DFT results

When Cl$_{6}$CuK$_{2}$Na in Fm$\bar{3}$m, No. 225 is calculated with r2SCAN+rVV10, the net magnetic moment is 0.00 μB/formula unit.
We ran r2SCAN+rVV10 on AlCOY in R$\bar{3}$m, No. 166 and found that its net magnetic moment is 0.00 μB/formula unit.
When Ag$_{2}$GaLa$_{3}$ in P$\bar{3}$m1, No. 164 is calculated with r2SCAN meta-GGA, the net magnetic moment is 0.43 μB/formula unit.
When Cl$_{4}$CsF$_{2}$KMn in I$\bar{4}$m2, No. 119 is calculated with PBEsol+U (remark: another spin order may be lower), the net magnetic moment is 3.00 μB/formula unit.
When AgAuNa$_{2}$S$_{2}$ in C2/m, No. 12 is calculated with r2SCANh, the net magnetic moment is 0.00 μB/formula unit.
When LuNb$_{3}$O$_{6}$ in Cm, No. 8 is calculated with r2SCAN meta-GGA, the net magnetic moment is 0.00 μB/formula unit.
When Ba3Ag2O5 in Pbca is calculated with r2SCAN meta-GGA, the net magnetic moment is 0.00 μB/formula unit.
When Co$_{4}$Fe$_{5}$Mn in P4/mmm, No. 123 is calculated with r2SCAN meta-GGA (remark: another spin order may be lower), the net magnetic moment is 24.36 μB/formula unit.
We ran r2SCAN meta-GGA on IrRh$_{48}$W$_{23}$ in Pm, No. 6 and found that its net magnetic moment is 0.00 μB/formula unit.
When Bi$_{2}$O$_{2}$Sr$_{2}$Te$_{3}$ in C2/m, No. 12 is calculated with r2SCAN meta-GGA, the net magnetic moment is 0.00 μB/formula unit.
When N$_{4}$OTi$_{8}$ in P$\bar{4}$m2, No. 115 is calculated with r2SCAN meta-GGA, the net magnetic moment is 0.00 μB/formula unit.
When OPb in P4/nmm, No. 129 is calculated with r2SCAN+U, the net magnetic moment is 0.00 μB/formula unit.
We ran r2SCAN+U on MgO$_{2}$V in I4$_{1}$/amd, No. 141 and found that its net magnetic moment is 0.00 μB/formula unit.
We ran r2SCAN meta-GGA on RuOsAl2 in Fm-3m and found that its net magnetic moment is 0.00 μB/formula unit.
When Mn$_{3}$P in I$\bar{4}$, No. 82 is calculated with r2SCAN meta-GGA, the net magnetic moment is 0.00 μB/formula unit.
When CoF$_{3}$ in I4/m, No. 87 is calculated with r2SCAN+U, the net magnetic moment is 0.00 μB/formula unit.